{"compound": "Ta20W4AsS3", "space_group": "P4mm", "method": "r2SCAN", "total magnetic moment [μB per formula unit]": 0.00}
{"compound": "HfPt6Ag", "space_group": "P4/mmm", "method": "r2SCAN", "net moment [μB per formula unit]": 0.00}
{"compound": "Li2CoH7", "space_group": "Imm2", "method": "r2SCAN", "total spin moment [μB/formula unit]": 0.00}
{"compound": "MoO2", "space_group": "Fm-3m", "method": "TASK", "magnetic moment per formula unit [μB]": 2.00}